First-principles data

formula; space group; case; theory; remark; result
intermetallic SrBi₃; No. 221; -; PBEsol + SOC; -; electrical resistivity at 300 K 47.0 micro-ohm cm
Ti₈C₅(0001)/Sb₂TeSe₂(0001); -; -; r2SCAN+rVV10; this method failed a lab check: work of separation; work of separation W_sep 2.67 J/m²
intermetallic Ni₈Al; No. 139; -; r²SCAN; -; "theoretical density 8.56 g/cm³; signed distance to the hull of all other phases (positive above) 24 meV/atom; cohesive energy Ec 4.70 eV/atom; density of states at the Fermi level 0.85 per eV per atom"
intermetallic Ba₈La; No. 139; -; r²SCAN; -; "free-carrier plasma frequency 1.86 eV; square root of the mean-square Fermi velocity 3.14 ×10⁵ m/s; ρλ 47.3 ×10⁻¹⁶ Ω m²; min. plasma freq. 1.83 eV; largest intraband plasma frequency 1.92 eV; product of resistivity and electron mean free path along the most favourable axis 43.8 ×10⁻¹⁶ Ω m²"
Tc₃Se₄I; No. 14; Tc vacancy (V(Tc)), atomic position 4e: 0.04, 0.06, 0.66; r2SCAN+rVV10 with HSE06 band edges; further charges may be stable; "(0/1+) thermodynamic transition level above the valence band edge 0.26 eV; (0/1+) thermodynamic transition level below the conduction band edge 1.19 eV; (1-/0) thermodynamic transition level above the valence band edge 0.81 eV; (1-/0) thermodynamic transition level below the conduction band edge 0.64 eV; (2-/1-) thermodynamic transition level above the valence band edge 1.25 eV; (2-/1-) thermodynamic transition level below the conduction band edge 0.20 eV"
ordered CoTeCl₀.₅Br₀.₅; No. 25; free-standing 2D crystal, 1L; PBEsol+SOC; -; "DOS near EF (about ±0.2 eV) 0.571 states/eV per atom; maximum local spin moment 0.004 μ_B"
sodium scandium aluminum selenide (Na₃ScAl₂Se₆); No. 12; -; r2SCAN shifted to the HSE06 gap; -; "calculated absorption onset energy minus bandgap 0.27 eV; direct-transition absorption onset at α = 10 × 10⁴ cm⁻¹ 3.20 eV; 589 nm absorption coefficient due to k-conserving transitions 0.00 per μm; ideal PCE at 0.5 μm absorber thickness (direct transitions only) 7.0 %"
NdTi5Sb; R3m; -; the learned potential PET-OMat, at its own relaxed structure and not DFT's; -; "volume after relaxation with a machine learning potential 21.49 A^3/atom; MLIP formation energy (MLIP-relaxed structures) -0.278 eV/atom; ΔE_MLIP vs. competing phases (all phases MLIP-relaxed) 59 meV/atom"
titanium zinc nitride (Ti₂ZnN); No. 194; (101̄0) slab, outermost layer 2 N, subsurface Ti₂Zn; r²SCAN; -; E_vac − EF 4.73 eV
Sc₃InN₀.₂₅C₀.₇₅; No. 221; chemically disordered alloy; r²SCAN; -; formation energy -0.93 eV/atom
NaS2; I-42d; Br on S's site, site 16e at 0.03 0.25 0.3; r2SCAN with HSE06 band edges; -; "(1-/0) thermodynamic transition level above the valence band edge 1.69 eV; (1-/0) thermodynamic transition level below the conduction band edge 1.41 eV"
scandium nickel boride (ScNiB₄); No. 139; -; r²SCAN; -; "bare Drude plasma energy 2.74 eV; lowest plasmon energy 21.08 eV; solar-weighted absorptance of an optically thick sample 48 %; T_vis of a 10 nm film 27 %; hyperbolic bandwidth 0.00 eV; average interband dielectric loss factor ε″ over the 800–2500 nm band 30"
yttrium indium nitride (Y₃InN₂); No. 194; -; r²SCAN; -; "theoretical density 5.98 g/cm³; signed distance to the hull of all other phases (positive above) 49 meV/atom; cohesive energy Ec 5.53 eV/atom; density of states at the Fermi level 0.32 per eV per atom"
antiperovskite Ba3SnO; Pm-3m; Ba 3d5/2 core level; HSE; The crystal has few states at the Fermi level, so the lifted electron may raise that level in the supercell, and the energy with it. In r2SCAN such crystals' lines lay up to 0.8 eV above those with the electron taken out; binding energy with respect to EF 776.33 eV
intermetallic Sr₂AuGa₃Sn₄; No. 115; -; r²SCAN; -; density of electronic states at εF 0.26 per eV per atom
melt-quenched amorphous B–N–H (57 at.% B, 31 at.% N and 12 at.% H, ρ = 2.640 g/cm³); -; -; r2SCAN+rVV10; a learned potential made the glass; "harmonic cV at 100 K 0.121 kJ/(kg K); harmonic cV at 150 K 0.299 kJ/(kg K); harmonic cV at 200 K 0.509 kJ/(kg K); harmonic cV at 250 K 0.724 kJ/(kg K); harmonic cV at room temperature 0.925 kJ/(kg K); harmonic cV at 400 K 1.26 kJ/(kg K)"
In₃Ga₃PAs₅; No. 1; -; SCAN; doubtful: it includes the strain energy of another functional's geometry; formation energy -0.34 eV/atom
AuSnAs; -; (11-20) film, about 8 Å thick (on the ordered crystal's own axes), with Hg for the outermost Au; HLE17; -; E_vac − EF 4.89 eV
ZrNiPtZn; I-4m2; -; r²SCAN; -; "bare Drude plasma energy 2.74 eV; lowest bare plasma energy over all polarisations 2.64 eV; lowest plasmon energy 15.01 eV; solar-weighted absorptance of an optically thick sample 45 %; T_vis of a 10 nm film 21 %; hyperbolic bandwidth 0.00 eV"
Ga2VO4; Imma; -; HSE; -; calculated smallest direct gap 0.87 eV
Li3N; P6/mmm; electrons; HSE06 + SOC; -; "(PF/τ)_max (300 K) 10 ×10¹⁰ W/(m K² s); (PF/τ)_max (600 K) 31 ×10¹⁰ W/(m K² s); (PF/τ)_max (900 K) 56 ×10¹⁰ W/(m K² s)"
strontium iron tantalum oxide (Sr₂FeTaO₆); No. 14; -; r2SCAN+U; -; "√⟨u²⟩ per Cartesian component for Sr at 298 K 0.085 Å; √⟨u²⟩ per Cartesian component for Fe at 298 K 0.062 Å; √⟨u²⟩ per Cartesian component for Ta at 298 K 0.054 Å; √⟨u²⟩ per Cartesian component for O at 298 K 0.091 Å"
O3-NaScO₂; -; -; MVS; -; calculated Eg 4.82 eV
ruthenium iridium oxide (RuIr₃O₈); No. 71; -; r²SCAN; -; "s11(0 K) 2.00 1/TPa; s22(0 K) 2.16 1/TPa; s33(0 K) 2.26 1/TPa; s12(0 K) -0.66 1/TPa; s13(0 K) -0.68 1/TPa; s23(0 K) -0.06 1/TPa"